Q: What does r²SCAN give for K2AuPO4 [P2_1/m, monoclinic] (at 300 K)?
A: The 50% quantile of the κ_L-weighted phonon frequency distribution for a 100 nm grain size is 34 1/cm and the 90% quantile of the κ_L-weighted phonon frequency distribution for a 100 nm grain size is 153 1/cm.

Task: estimate the r²SCAN result for Zn2InCr3S8 [R-3m, rhombohedral] (at 600 K).
Answer: 50% quantile of the κ_L-weighted phonon frequency distribution for a 100 nm grain size 66 1/cm and 90% quantile of the κ_L-weighted phonon frequency distribution for a 100 nm grain size 192 1/cm

Q: What does r²SCAN give for NiAl2S4 [P4_122, tetragonal] (at 600 K)?
A: The 50% quantile of the κ_L-weighted phonon frequency distribution for a 100 nm grain size is 82 1/cm and the 90% quantile of the κ_L-weighted phonon frequency distribution for a 100 nm grain size is 184 1/cm.

Q: What does r2SCAN+U give for Bi2NiO6 [P42/mnm] (at 600 K)?
A: The 50% quantile of the κ_L-weighted phonon frequency distribution for a 100 nm grain size is 71 1/cm and the 90% quantile of the κ_L-weighted phonon frequency distribution for a 100 nm grain size is 191 1/cm.

Task: estimate the r2SCAN+U result for Cr2TeO6 [P42/mnm] (at 600 K).
Answer: 50% quantile of the κ_L-weighted phonon frequency distribution for a 100 nm grain size 133 1/cm and 90% quantile of the κ_L-weighted phonon frequency distribution for a 100 nm grain size 323 1/cm

Task: estimate the r²SCAN result for Sr4Ru4O11 [P1, triclinic] (at 300 K).
Answer: 50% quantile of the κ_L-weighted phonon frequency distribution for a 100 nm grain size 89 1/cm and 90% quantile of the κ_L-weighted phonon frequency distribution for a 100 nm grain size 555 1/cm

Task: estimate the r²SCAN result for TbCuS2 [P2_1/c, monoclinic] (at 300 K).
Answer: 50% quantile of the κ_L-weighted phonon frequency distribution for a 100 nm grain size 46 1/cm and 90% quantile of the κ_L-weighted phonon frequency distribution for a 100 nm grain size 126 1/cm

Q: What does r²SCAN give for Li4Sr3Ge2N6 [C2/m] (at 600 K)?
A: The 50% quantile of the κ_L-weighted phonon frequency distribution for a 100 nm grain size is 80 1/cm and the 90% quantile of the κ_L-weighted phonon frequency distribution for a 100 nm grain size is 404 1/cm.

Q: What does r2SCAN+rVV10 give for NaScCl4 [Pbcn] (at 300 K)?
A: The 50% quantile of the κ_L-weighted phonon frequency distribution for a 100 nm grain size is 43 1/cm and the 90% quantile of the κ_L-weighted phonon frequency distribution for a 100 nm grain size is 177 1/cm.

Q: What does r2SCAN+rVV10 give for Ag2MnAlTe4 [I-4, tetragonal] (at 300 K)?
A: The 50% quantile of the κ_L-weighted phonon frequency distribution for a 100 nm grain size is 26 1/cm and the 90% quantile of the κ_L-weighted phonon frequency distribution for a 100 nm grain size is 80 1/cm.

Q: What does r2SCAN+U give for Ba4LaMn3O12 [R-3m, rhombohedral] (at 300 K)?
A: The 50% quantile of the κ_L-weighted phonon frequency distribution for a 100 nm grain size is 66 1/cm and the 90% quantile of the κ_L-weighted phonon frequency distribution for a 100 nm grain size is 304 1/cm.

Q: What does r²SCAN give for wurtz-kesterite Ag2FeSiS4 (at 300 K)?
A: The 50% quantile of the κ_L-weighted phonon frequency distribution for a 100 nm grain size is 27 1/cm and the 90% quantile of the κ_L-weighted phonon frequency distribution for a 100 nm grain size is 125 1/cm.

Q: What does r²SCAN give for La6CrGe2S14 [P1, triclinic] (at 300 K)?
A: The 50% quantile of the κ_L-weighted phonon frequency distribution for a 100 nm grain size is 39 1/cm and the 90% quantile of the κ_L-weighted phonon frequency distribution for a 100 nm grain size is 90 1/cm.

Task: estimate the r2SCAN+U result for Li2Ni3AsO8 [R-3, rhombohedral] (at 300 K).
Answer: 50% quantile of the κ_L-weighted phonon frequency distribution for a 100 nm grain size 114 1/cm and 90% quantile of the κ_L-weighted phonon frequency distribution for a 100 nm grain size 254 1/cm

Q: What does r²SCAN give for half-Heusler ZrPdSn (at 300 K)?
A: The 50% quantile of the κ_L-weighted phonon frequency distribution for a 100 nm grain size is 91 1/cm and the 90% quantile of the κ_L-weighted phonon frequency distribution for a 100 nm grain size is 163 1/cm.

Task: estimate the r2SCAN+U result for CrTaO4 [I4_1md, tetragonal] (at 600 K).
Answer: 50% quantile of the κ_L-weighted phonon frequency distribution for a 100 nm grain size 90 1/cm and 90% quantile of the κ_L-weighted phonon frequency distribution for a 100 nm grain size 302 1/cm

Q: What does r2SCAN+rVV10 give for Sr4SbAsO [I4mm, tetragonal] (at 300 K)?
A: The 50% quantile of the κ_L-weighted phonon frequency distribution for a 100 nm grain size is 67 1/cm and the 90% quantile of the κ_L-weighted phonon frequency distribution for a 100 nm grain size is 223 1/cm.

Q: What does r2SCAN+rVV10 give for Mg3BiSb [P2_1/m, monoclinic] (at 300 K)?
A: The 50% quantile of the κ_L-weighted phonon frequency distribution for a 100 nm grain size is 40 1/cm and the 90% quantile of the κ_L-weighted phonon frequency distribution for a 100 nm grain size is 112 1/cm.

Q: What does r²SCAN give for Ca2Mg(CO3)3 [P31c, trigonal] (at 300 K)?
A: The 50% quantile of the κ_L-weighted phonon frequency distribution for a 100 nm grain size is 84 1/cm.

Task: estimate the r²SCAN result for MnV2Se2S2 [C2/m] (at 300 K).
Answer: 50% quantile of the κ_L-weighted phonon frequency distribution for a 100 nm grain size 74 1/cm and 90% quantile of the κ_L-weighted phonon frequency distribution for a 100 nm grain size 212 1/cm

Task: estimate the r²SCAN result for Pr3WO6(BO3) [P6_3, hexagonal] (at 600 K).
Answer: 50% quantile of the κ_L-weighted phonon frequency distribution for a 100 nm grain size 48 1/cm and 90% quantile of the κ_L-weighted phonon frequency distribution for a 100 nm grain size 248 1/cm

Task: estimate the r²SCAN result for BiZn2VO6 [P-1, triclinic] (at 300 K).
Answer: 50% quantile of the κ_L-weighted phonon frequency distribution for a 100 nm grain size 48 1/cm and 90% quantile of the κ_L-weighted phonon frequency distribution for a 100 nm grain size 262 1/cm

Task: estimate the r²SCAN result for BaSrSn [Pnma, orthorhombic] (at 600 K).
Answer: 50% quantile of the κ_L-weighted phonon frequency distribution for a 100 nm grain size 34 1/cm and 90% quantile of the κ_L-weighted phonon frequency distribution for a 100 nm grain size 82 1/cm